At the r²SCAN level, copper gold antimonide (CuAuSb<sub>2</sub>) (space group Amm2) shows a V<sub>zz</sub> at the Cu nucleus of 1.05 ×10²¹ V/m², a η<sub>Q</sub>(Cu) of 0.40, an unsigned quadrupole coupling constant (QCC) of Cu of 5.59 MHz and a max. NQR freq. (Cu) of 2.87 MHz.
Experiment gives CoP (Pnma) a formation enthalpy of -0.759 eV/atom (298 K). At the AM05 level, CoP (cobalt monophosphide) (space group Pnma) shows a heat of formation of -0.7 eV per atom.
At the r²SCAN level, copper arsenide (Cu<sub>4</sub>As) (space group I4/m) shows a V<sub>zz</sub> at the Cu nucleus of 1.80 ×10²¹ V/m², a η<sub>Q</sub>(Cu) of 0.61, an unsigned quadrupole coupling constant (QCC) of Cu of 9.57 MHz, a max. NQR freq. (Cu) of 5.07 MHz, a V<sub>zz</sub> at the As nucleus of -3.01 ×10²¹ V/m² and a η<sub>Q</sub>(As) of 0.00.
According to r²SCAN, BaAu<sub>2</sub>Al<sub>3</sub> intermetallic (space group C2/m) has a plasma frequency of 4.19 eV, a √⟨v_F²⟩ of 6.42 ×10⁵ m/s, a bulk resistivity × electron mean free path of 20.0 ×10⁻¹⁶ Ω m², a ħω_p,min of 2.24 eV, a maximum plasma frequency of 5.80 eV and a resistivity scaling figure of merit ρλ for the best axis of 10.9 ×10⁻¹⁶ Ω m².
At the r²SCAN+U level, nickel zirconium fluoride (NiZrF<sub>6</sub>) (space group R-3) shows a C<sub>11</sub> of 41.7 GPa, a C<sub>12</sub> of -23.6 GPa, a C<sub>13</sub> of 13.8 GPa, a C<sub>33</sub> of 71.9 GPa, a C<sub>44</sub> of 38.5 GPa and a C<sub>14</sub> of -18.7 GPa.
According to r²SCAN, La4Cu4O4Se3S (space group P4mm) has a C<sub>11</sub> of 153 GPa, a C<sub>12</sub> of 65.1 GPa, a C<sub>13</sub> of 57.6 GPa, a C<sub>33</sub> of 103 GPa, a C<sub>44</sub> of 34.8 GPa and a C<sub>66</sub> of 62.4 GPa.
At the r²SCAN+rVV10 level, Np<sub>2</sub>Cl<sub>8</sub>F (space group P-1) shows an average volume of neptunium atoms by Bader partitioning of 17.2 Å3, an average volume of chlorine atoms by Bader partitioning of 31.4 Å3 and an average volume of fluorine atoms by Bader partitioning of 14.5 Å3.
At the r²SCAN+rVV10 shifted to the HSE06 gap level, P (phosphorus) (space group C2/m) shows an optical absorption edge at 1 μm⁻¹ (direct transitions only) of 3.84 eV, a calculated excess of the optical onset over the energy gap of 0.47 eV, an optical absorption edge at 10 μm⁻¹ (direct transitions only) of 4.20 eV, an α<sub>dir</sub>(589 nm) of 0.00 per μm and a maximum theoretical PV efficiency for a 0.5-micrometer-thick absorber (direct absorption only) of 0.2 %.
At the r²SCAN+U level, Li2CoMnCl6 (space group R3) shows a volume per atom of 20 Å3/atom.
At the r²SCAN+rVV10 level, C<sub>11</sub>H<sub>11</sub>N<sub>9</sub>O<sub>3</sub> (space group P-1) shows a mean Bader charge on carbon atoms of 0.92 e, a mean Bader charge on hydrogen atoms of 0.26 e, a mean Bader charge on oxygen atoms of -1.24 e and a mean Bader charge on nitrogen atoms of -1.03 e.
At the r²SCAN with the gap of HSE06, with independent particles level, LaBN<sub>2</sub> (space group P-1) shows an extinction coefficient k of the film at 532 nm of 0.00 and a 532 nm refractive index (RI) of the film of 2.53.
According to HSE06, a sulfur vacancy in zincblende zinc sulphide (remark: shallow levels aren't counted) has a highest charge state in which the defect is stable of 2 e and a minimum stable defect charge q of -2 e.
At the r²SCAN level, Ca2ScOsO6 (space group P21/c) shows a bulk modulus divided by modulus of rigidity of 1.91, a speed of sound (longitudinal) of 7.15 km/s, a transverse wave speed c<sub>T</sub> of 3.97 km/s, an average elastic wave velocity v<sub>m</sub> of 4.42 km/s, a Debye characteristic temperature of 576 K and a minimum lattice thermal conductivity of 1.6 W/(m K).
According to HSE06, ordered CdGeAs<sub>0.5</sub>P<sub>1.5</sub> (space group C2) (uniaxial [100] strain of +1%) has a calculated lowest direct band-gap energy E<sub>dir</sub> of 1.335 eV, a strain energy E<sub>s</sub> of 0.590 meV per atom and a σ<sub>uniaxial</sub> (tensile > 0) of 0.821 GPa.
At the r²SCAN level, the (0001) facet of zinc tantalum oxide (Zn<sub>4</sub>Ta<sub>2</sub>O<sub>9</sub>) (space group P-3c1) (Zn termination above 3 O, from the bulk band edges) shows a conduction band minimum below the vacuum level of 2.6 eV.
At the r²SCAN level, Zr<sub>3</sub>Co<sub>4</sub>Ge<sub>2</sub>Si<sub>2</sub> (space group Immm) shows a volume scaling exponent of the magnetic moment of 2.83 and a bulk modulus of 162 GPa.